Crystal  Space group  System  Functional  Result  experiment
cubic perovskite cesium calcium fluoride  -  -  WC  average volume per atom 18.2 Å³ per atom  -
sodium complexed with oxygen in AlN  -  -  VASP (PBE+U)  defect level above the VBM 1.612 eV; decimal logarithm of the coefficient of hole capture -9.57 cm³/s; T_peak (DLTS) 809 K; rate coefficient for radiative electron capture 0.178 10⁻¹³ cm³/s  -
SrHf₃S₆  C2/m  -  r2SCAN  mean imaginary relative permittivity ε″ due to interband transitions in the 800–2500 nm range 0.1; mean absorption cross section per unit volume of a small sphere in water at wavelengths from 700 to 1350 nm 21.7 μm² per μm³; mean absorption cross section per unit volume of a small sphere in water at wavelengths from 400 to 700 nm 3.0 μm² per μm³  -
Mg₄SSeTe₂  P4̄2m  (001) plane strained biaxially by -0.5%  LDA  average volume per atom 27.5 Å³ per atom  -
HBO₂ (metaboric acid)  P2₁  -  r2SCAN  net magnetic moment μ 0.00 μB/atom  -
Na₂GeSeCl₂  Pmn2₁  -  r2SCAN+rVV10  minimum energy separation to the next conduction band for states near the CBM 0.04 eV; closest approach in energy of the top valence band to the next lower band around the VBM 0.00 eV; splitting between the spin-up and spin-down conduction band minima 0.00 eV; magnitude of the exchange splitting of the valence band edge 0.00 eV; average effective mass of the heavier carrier 0.26 m_e  -
C (carbon)  Fd3̄m  (001) plane strained biaxially by +1.6%  GW (G0W0 from PBE)  calculated minimum direct band gap 6.924 eV  unstrained C (diamond, Fd-3m): smallest direct gap = 7.3 eV (Γ25'v to Γ15c)
ScInN2  R3m  -  PET-OMat-S+D3(BJ) (machine-learned potential)  bulk modulus B_0 133 GPa  -
TlOs₂O₆  Fd3̄m  -  PBE  average volume per atom 14.7 Å³ per atom  -
Ca2ReAlP2  Ibam  -  vdW-DF3-opt2  E_form -0.57 eV per atom  -
MnO(OH) (manganese oxyhydroxide)  C2/m  -  r2SCAN  calculated density 4.01 g/cm³; cohesive energy E_c 4.48 eV per atom  MnO(OH) (manganite (γ), P21/c): density = 4.3 g/cm³
Cs₂SnI₂Br₄  I4/mmm  gap: G0W0, wavelength: 450, thickness: 500  r2SCAN+rVV10 with independent particles and G0W0's gap, at long wavelengths  static refractive index in the independent-particle approximation 1.89; static birefringence Δn (IPA) 0.071  -
Ga₃PAs₂  P3m1  -  PBE  Voigt–Reuss–Hill shear modulus 44.01 GPa; isotropic Young's modulus in the Voigt–Reuss–Hill (VRH) scheme 108.1 GPa; single-crystal elastic constant C11 131.7 GPa; single-crystal elastic constant C12 37.07 GPa; single-crystal elastic constant C13 29.13 GPa  -
La3SbTe3  C2  -  r2SCAN+rVV10  energy above the convex hull of competing phases -19 meV per atom  -
Ru₂GeSi  P4/mmm  -  PBEsol  lowest q = 0 optical phonon frequency ν_opt (minus sign if imaginary) 117.6 cm-1; phonon contribution to the basal-plane electrical resistivity at 300 K 4.539 uOhm cm; 300 K lattice-scattering resistivity along c 5.849 uOhm cm; λ_e-ph 0.162; electron mean free path at 300 K 34.23 nm  -
TiSiO4  I-4m2  +2.4% uniaxial strain along [110]  PBEsol  lowest q = 0 optical phonon frequency ν_opt (minus sign if imaginary) 233.0 cm-1; lattice thermal conductivity at 300 K, averaged over x, y and z 20.38 W/(m·K); lattice thermal conductivity perpendicular to the c axis at 300 K 20.03 W/(m·K); κ_L,c(300 K) 21.08 W/(m·K); orientation-averaged phonon thermal conductivity at 300 K for isotopically pure material 20.50 W/(m·K)  -
KCuZnF₆  F4̄3m  -  r2SCAN  average volume per atom 13.2 Å³ per atom  -
LiBeF3  R-3  -  HSE06  calculated band-gap energy 9.77 eV  -
Co₂NiSi₆  I4/mmm  -  r2SCAN  density of states N(E) averaged over approximately E_F ± 0.2 eV 0.228 states/eV per atom  -
In2AlN3  I-4m2  -  PBEsol  bulk modulus B_0 156 GPa  -
NaIr₂P₂  I4/mmm  -  r2SCAN  average volume per atom 18.3 Å³ per atom  -
K₃AlH₆ (potassium hexahydridoaluminate)  P2₁/c  -  PBE  calculated density 1.59 g/cm³; energy above the convex hull of competing phases -12 meV per atom; cohesive energy E_c 2.18 eV per atom  -
LaSi2NbO8  I-4m2  +0.75% biaxial strain in the (001) plane  r2SCAN  calculated minimum direct band gap 2.630 eV  -
MgAlSbTe  Pmn2₁  -  an optimally tuned hybrid (PBE-based, with a spin-orbit correction)  calculated difference between the minimum direct gap and the fundamental gap with the optimally tuned hybrid functional 0.00 eV  -